Computed values

Crystal, Symmetry, Case, Theory, Remark, Result
rhombohedral K2Sn(NH2)6, "R-3, rhombohedral", "potassium-site vacancy, in equilibrium with the competing phases the host would decompose into", r²SCAN with HSE06 band edges, further charges may be stable, defect formation energy of the 0 charge state for EF at the valence band edge 2.41 eV; defect formation energy of the -1 charge state for EF at the valence band edge 4.17 eV
orthorhombic PNF2, "Cmc2_1, orthorhombic", "fluorine interstitial, at the allowed chemical potentials that minimize its formation energy", r²SCAN+rVV10 with HSE06 band edges, -, defect formation energy of the 0 charge state for EF at the valence band edge 2.36 eV; defect formation energy of the -1 charge state for EF at the valence band edge 5.69 eV
monoclinic Ca4LaO(BO3)3, "Cm, monoclinic", "oxygen-site vacancy, 2a (0.17, 0, 0.08), allowed μi giving the lowest defect ΔHf", r²SCAN with HSE06 band edges, -, defect formation energy of the -4 charge state for EF at the valence band edge 26.74 eV
monoclinic TeSeO4, "Cc, monoclinic", "tin atom occupying a tellurium lattice site, at the allowed chemical potentials that minimize its formation energy", r²SCAN with HSE06 band edges, further charges may be stable, defect formation energy of the -1 charge state for EF at the valence band edge 3.97 eV; defect formation energy of the -2 charge state for EF at the valence band edge 6.30 eV
orthorhombic InAsS3, "Cmc2_1, orthorhombic", "sulfur interstitial, at the allowed chemical potentials that minimize its formation energy", r²SCAN+rVV10 with HSE06 band edges, -, defect formation energy of the -2 charge state for EF at the valence band edge 3.92 eV
ottemannite Sn2S3, -, "oxygen atom occupying a sulfur lattice site, Wyckoff 4c, x = 0.28, y = 0.25, z = 0.71, in the chemical potential limit that most favors the defect", r²SCAN+rVV10 with HSE06 band edges, -, defect formation energy of the 0 charge state for EF at the valence band edge 0.63 eV
trigonal CsScMo2O8, "P-3m1, trigonal", "terbium atom occupying a scandium lattice site, at the allowed chemical potentials that minimize its formation energy", r²SCAN with HSE06 band edges, -, defect formation energy of the 0 charge state for EF at the valence band edge 0.42 eV
wurtzite GaAs, "P6_3mc, hexagonal", "vanadium atom occupying a gallium lattice site, at the allowed chemical potentials that minimize its formation energy", r²SCAN with HSE06 band edges, -, defect formation energy of the +2 charge state for EF at the valence band edge 2.19 eV; defect formation energy of the +1 charge state for EF at the valence band edge 1.52 eV; defect formation energy of the 0 charge state for EF at the valence band edge 1.22 eV; defect formation energy of the -1 charge state for EF at the valence band edge 2.36 eV; defect formation energy of the -2 charge state for EF at the valence band edge 4.29 eV
Cs3Bi2Br9 perovskite, -, "zirconium atom occupying a bismuth lattice site, at the allowed chemical potentials that minimize its formation energy", r²SCAN+rVV10 with HSE06 band edges, further charges may be stable, defect formation energy of the +1 charge state for EF at the valence band edge -1.06 eV
Ba4Nb2O9, P63/m, "interstitial O, in the growth that favours it most", r²SCAN with HSE06 band edges, further charges may be stable, defect formation energy of the 0 charge state for EF at the valence band edge 1.12 eV; defect formation energy of the -1 charge state for EF at the valence band edge 3.46 eV; defect formation energy of the -2 charge state for EF at the valence band edge 5.53 eV
rhombohedral RhGeTe3, "R-3, rhombohedral", "selenium atom occupying a tellurium lattice site, at the allowed chemical potentials that minimize its formation energy", r²SCAN+rVV10 with HSE06 band edges, -, defect formation energy of the 0 charge state for EF at the valence band edge 0.27 eV; defect formation energy of the -1 charge state for EF at the valence band edge 1.31 eV; defect formation energy of the -2 charge state for EF at the valence band edge 2.43 eV
B-type Y2O3, -, "hafnium atom occupying an yttrium lattice site, 4i site, fractional coordinates 0.47, 0, 0.19, growth regime where this defect forms most readily", r²SCAN with HSE06 band edges, -, defect formation energy of the +1 charge state for EF at the valence band edge -4.28 eV